Computed values

HSE06 hybrid DFT gives Al substituting for B in YB6 (Pm-3m) (1 in 24) a substitution energy E_sub of 3.65 eV.
r2SCAN meta-GGA gives Li on Al's site next to Li on Al's site in wurtzite AlN (P63mc) (remark: Li_Al–Li_Al can rearrange into a lower defect) an E(-/2-) - E_VBM of 1.18 eV and an E(2-/3-) - E_VBM of 1.71 eV.
r²SCAN+rVV10 shifted to the HSE06 gap gives KAgTeBr6 (P312, #149) a direct-transition absorption onset at α = 1 × 10⁴ cm⁻¹ of 2.96 eV, a calculated offset of the absorption onset above the band gap of 0.07 eV, a direct-transition absorption onset at α = 10 × 10⁴ cm⁻¹ of 3.29 eV, a direct optical absorption coefficient α at λ = 589 nm of 0.00 per μm and a photovoltaic efficiency limit of a 0.5 μm film from direct optical transitions of 5.1 %.
r²SCAN+rVV10 gives MgF2(100) [P42/mnm] covered by SnF4(001) [I4/mmm] an interfacial work of separation of 0.615 J m⁻², a minimum distance across the interface d_min of 1.91 Å and an interfacial dipole energy of 1.52 eV.
r2SCAN meta-GGA gives Ti2V2C3 (C2/m, #12) an average interband dielectric loss factor ε″ over the 800–2500 nm band of 38.
HSE06 hybrid DFT gives a vacant Si site complexed with an interstitial H atom (Va_Si–H_i) in disilicon dinitride oxide (Cmc21, #36) (remark: the host may rearrange around v_Si–H_i(-1); the host may rearrange around v_Si(-2); v_Si can rearrange into a lower defect) an E_bind for Va_Si^2- + H_i^+ ⇌ (Va_Si–H_i)^- (positive = bound) of 3.52 eV.
r2SCAN meta-GGA gives SrIr2GaSi (P4/nmm, #129) a Ga NQCC (absolute value) of 7.48 MHz, a highest Ga NQR frequency of 3.74 MHz, a principal component of the electric field gradient at the silicon site of -1.98 ×10²¹ V/m² and a silicon electric field gradient (EFG) asymmetry parameter of 0.00.
r²SCAN with HSE06 band edges gives a Mg atom occupying a Ga lattice site (Mg_Ga) in InGa3N4 (P-43m, #215) (in equilibrium with the phases into which the crystal would decompose) an E_f(q = 0, E_F = E_VBM) of 1.80 eV and an E_f(q = -1, E_F = E_VBM) of 1.94 eV.
r2SCAN meta-GGA predicts that KGaAs4 (Pnma, #62) has a shear modulus of 24 GPa and a Young's modulus of 58 GPa.
r²SCAN+D3(BJ) predicts that carbon dioxide-III has a hole effective mass (harmonic mean over directions) of 2.705 m₀.
r²SCAN+rVV10 gives Na2Ge2S5 (Cmcm, #63) a magnetization M of 0.00 μB per atom.
r²SCAN+rVV10 gives Na3CeSn2Se6 (C2/m, #12) a Ce 5d PDOS at E_F (states/eV/Ce atom) of 0.28, a Ce 4f PDOS at E_F (states/eV/Ce atom) of 1.64, a Sn 5s PDOS at E_F (states/eV/Sn atom) of 0.59, a Sn 5p PDOS at E_F (states/eV/Sn atom) of 0.024 and a Se 4p PDOS at E_F (states/eV/Se atom) of 0.34.
r²SCAN+U gives TlCr2SnO8 (C2/m, #12) a principal component of the electric field gradient at the thallium site of -11.3 ×10²¹ V/m², a thallium electric field gradient (EFG) asymmetry parameter of 0.18, a principal component of the electric field gradient at the chromium site of 4.85 ×10²¹ V/m², a chromium electric field gradient (EFG) asymmetry parameter of 0.28, a Cr NQCC (absolute value) of 17.6 MHz and a highest Cr NQR frequency of 8.91 MHz.
r2SCAN meta-GGA predicts that calcium tantalum oxynitride (Pmc21, #26) has a formation energy of -2.67 eV/atom.
HSE06 with spin–orbit coupling predicts that LiBaSb (P63/mmc, #194) has a S_a (undoped, 600 K) of -157 uV/K, a S_a (undoped, 900 K) of -118 uV/K, a thermopower S (undoped, c direction, 600 K) of 425 uV/K and a thermopower S (undoped, c direction, 900 K) of 259 uV/K.
r2SCAN meta-GGA predicts that the (110) facet of BeAl2S4 (I-42m, #121) has a surface energy per unit area of 0.65 J m⁻².
HSE06 hybrid DFT predicts that NiC8H12S4 (P-1) has a calculated direct band gap of 0.64 eV and a calculated SOC-corrected band gap of 0.64 eV.
AM05 gives InTaNi2 (P4/mmm) a formation energy of -0.20 eV/atom.
r2SCAN meta-GGA gives a small electron polaron in K2Ge(IO3)6 (R-3, #148) a trapping energy E_trap of 0.90 eV, an energy level below the conduction band minimum of 2.87 eV, a strain energy of the distorted lattice of 1.97 eV and a hopping energy barrier E_hop of 0.64 eV.
r2SCAN meta-GGA gives ScCuGa (Pnma, #62) a DOS at E_F of 0.42 per eV per atom.
r2SCAN meta-GGA gives SrCuH3 (Cmc21, #36) a Bader volume averaged over Sr sites of 19.3 Å³, a Bader volume averaged over Cu sites of 15.9 Å³ and a Bader volume averaged over H sites of 8.8 Å³.
r2SCAN meta-GGA gives Y2RuCu (Fm-3m) a bare plasma frequency ω_pl of 5.15 eV, an RMS Fermi velocity of 6.18 ×10⁵ m/s and a product of resistivity and mean free path of 11.6 ×10⁻¹⁶ Ω m².
r²SCAN+U+rVV10 predicts that Rb2LiMnBr5 (Cmc21, #36) has a hull distance of 21 meV atom⁻¹ and a ρ of 3.78 g/cc.
r2SCAN meta-GGA gives SrCuSF (P4/nmm, #129) a shear modulus of 37.0 GPa, a Young's modulus of 95.3 GPa, a Poisson ratio of 0.29, a ρ of 5.01 g/cc, a bulk modulus of 74.1 GPa and a universal anisotropic index of 0.41.
DD-RSH-CAM predicts that interstitial Zn in SrZnF4 (I41/a) (remark: further charges may be stable) has an E(2+/0) - E_VBM of 8.89 eV and an E_CBM - E(2+/0) of 2.96 eV.
DD-RSH-CAM gives Li on Mg's site in MgCdO2 (Cm) (site 2a at 0 0 0) an E(+/0) - E_VBM of 1.56 eV, an E_CBM - E(+/0) of 2.19 eV, an E(0/-) - E_VBM of 1.70 eV and an E_CBM - E(0/-) of 2.04 eV.
r²SCAN+U gives the (01-12) facet of Mn3WO6 (R-3, #148) (terminated by MnO2 over Mn) a surface energy per unit area of 0.92 J m⁻².
r2SCAN meta-GGA gives Ba2AgAu2 (P4/mbm, #127) a width of the hyperbolic frequency range of 0.00 eV and an average interband dielectric loss factor ε″ over the 800–2500 nm band of 24.
r2SCAN meta-GGA predicts that Ni3Pd3Ge2Si (P-62m, #189) has a Pd NQCC (absolute value) of 40.5 MHz, a highest Pd NQR frequency of 10.7 MHz, a principal component of the electric field gradient at the germanium site of 6.22 ×10²¹ V/m², a germanium electric field gradient (EFG) asymmetry parameter of 0.00, a Ge NQCC (absolute value) of 29.5 MHz and a highest Ge NQR frequency of 4.91 MHz.
r²SCAN+rVV10 gives WMo2Te4Se2 (P3m1) a hole effective mass m_h* in the (001) plane of 0.87 m₀.
HSE06 hybrid DFT predicts that N on O's site in Al2O3 (Pna21) (site 4a at 0.02 0.82 0.13) (remark: further charges may be stable) has an E(0/-) - E_VBM of 1.98 eV and an E_CBM - E(0/-) of 5.01 eV.
HSE06 with spin-orbit coupling gives MgHgCd2Se4 (I-42m, #121) an E_g (HSE06+SOC) of 1.48 eV, a HSE06 valence-band split-off energy of 0.390 eV, a HSE06 spin splitting at the valence band maximum of 0.000 meV, a linear-in-k spin-splitting parameter of the valence band edge from HSE06 of 0.08 eV Å, a relative weight of the Rashba component in the HSE06 valence-band-edge spin texture of 0.00 % and a HSE06 share of the spin texture along one axis near the VBM of 51 %.